Hf₃ZrN in Pm3̄m
functional: PET-OMAD-S (machine-learned potential)
cell volume (Z = 1): 89.62 Å³

SbS₂F in P4₂/mmc
functional: GGA-PBEsol
cell volume (Z = 2): 221.3 Å³

LiAl(SO₄)₂ in P4̄
functional: PBE0
cell volume: 183.5 Å³
number of formula units Z: 1

Cu(NH₃)₂CO₃ in P2₁/c
functional: r2SCAN+rVV10
cell volume: 420.7 Å³
number of formula units Z: 4

spinel CdIn₂O₄
functional: PBE0
cell volume: 775.5 Å³
number of atoms in the cell: 56

KCuPdSe₅ in P2₁/m
functional: r²SCAN
cell volume (Z = 2): 398.6 Å³

Sc₆C₂PS₃ in C2/m
functional: r²SCAN
cell volume (Z = 2): 391.0 Å³

NbS2Cl2 in C2/m
functional: r2SCAN+rVV10
cell volume (Z = 4): 433.0 Å³
volume per atom: 21.65 Å³

Mg2Hg4S3Te3 in P3m1
functional: GGA-PBEsol
cell volume: 347.4 Å³
number of atoms in the cell: 12
volume per atom: 28.95 Å³

Mn₂Rh in Pnma
functional: r²SCAN
cell volume: 168.1 Å³
number of formula units Z: 4

EuGeN2 in P3m1
functional: PET-OMat-S (machine-learned potential)
cell volume: 65.14 Å³
number of formula units Z: 1

FePd5 in Cmmm
functional: MEAM (force field)
cell volume (12 atoms): 172.9 Å³

Si2CSn in Fmm2
functional: GGA-PBEsol
cell volume: 296.0 Å³
number of atoms in the cell: 16

C40 CrSi₂
functional: GGA-PBE
cell volume: 106.9 Å³
number of formula units Z: 3
volume per atom: 11.88 Å³

In₄Bi₃P in P4̄3m
functional: BLYP
cell volume: 315.1 Å³
number of formula units Z: 1
volume per atom: 39.39 Å³

InGa₆P₇ in R3
functional: r²SCAN
cell volume (hexagonal axes): 880.3 Å³
number of formula units Z: 3
volume per atom: 20.96 Å³

Na₂Pt₆Tl₅ in P6/mmm
functional: r²SCAN
cell volume (Z = 1): 261.9 Å³

C₁₁H₉F₃N₄O₂ in P1̄
functional: r2SCAN+rVV10
cell volume (58 atoms): 551.0 Å³
volume per atom: 9.500 Å³

CoPd in Pm-3m
functional: CHGNet 0.3.0 (machine-learned potential)
cell volume (2 atoms): 26.58 Å³

Nb₄C₃ in I4/mmm
functional: MACE-MPA-0 (machine-learned potential)
cell volume (Z = 2): 176.5 Å³
volume per atom: 12.61 Å³

MgLa₂TiO₆ in P2₁/c
functional: MACE-MPA-0+D3(BJ) (machine-learned potential)
cell volume (20 atoms): 244.2 Å³

Co₂PtTiSi₂ in P4̄m2
functional: PET-OMat-S (machine-learned potential)
cell volume: 87.52 Å³
number of formula units Z: 1

Cd₆Se₅Te in P3m1
functional: Stillinger-Weber (force field)
cell volume: 343.8 Å³
number of formula units Z: 1

Nb₃B₄ in Immm
functional: GGA-PBE
cell volume: 147.0 Å³
number of formula units Z: 2

Li3Ga3NbO8 in R-3m
functional: MACE-MPA-0 (machine-learned potential)
cell volume (hexagonal axes): 468.3 Å³
number of atoms in the cell: 45

Nb₂RuIr₅ in Pbam
functional: r²SCAN
cell volume: 236.2 Å³
number of formula units Z: 2

GeSb2Se4 in R3m
functional: rev-vdW-DF2
cell volume (hexagonal axes, Z = 3): 547.0 Å³

Hf₂Ti₂C₃N in R3m
functional: GGA-PBE
cell volume (hexagonal axes, 24 atoms): 269.8 Å³

RhNbO₄ in P1̄
functional: r²SCAN
cell volume: 201.2 Å³
number of atoms in the cell: 18
volume per atom: 11.18 Å³

NaAsF₄ in C2
functional: GGA-PBEsol
cell volume (Z = 2): 211.0 Å³
volume per atom: 17.58 Å³

HgZnSe₂ in P3m1
functional: GGA-PBEsol
cell volume: 102.3 Å³
number of formula units Z: 1

Ge₂V₂O₇ in C2/c
functional: r2SCAN+U
cell volume (Z = 4): 560.6 Å³